We ran the study of doping limits (r2SCAN, against HSE06's band edges) on triclinic Mg₂PdO₄ (P1, #1) and found that its p-type doping limit above the VBM is 1.14 eV, its n-type doping limit (E_CBM − E_F) is 0.29 eV and its lesser of the p-type doping limit above E_V and the n-type doping limit below E_C is 0.29 eV. When MgCd4O5 (R-3m) is calculated with the study of doping limits (r2SCAN+rVV10, against HSE06's band edges), the p-type doping limit above the VBM is 0.51 eV and the n-type doping limit (E_CBM − E_F) is -1.70 eV. We ran the study of doping limits (r2SCAN, against HSE06's band edges) on trigonal GeSi₇C₈ (P3m1, #156) and found that its p-type doping limit above the VBM is -0.56 eV, its n-type doping limit (E_CBM − E_F) is -0.69 eV and its larger of the n-type and p-type doping limits is -0.56 eV. We ran the study of doping limits (r2SCAN, against HSE06's band edges) on hexagonal Cu₃Sc₂AlO₆ (P6₃/mcm, #193) and found that its p-type doping limit above the VBM is -0.87 eV and its n-type doping limit (E_CBM − E_F) is 2.19 eV.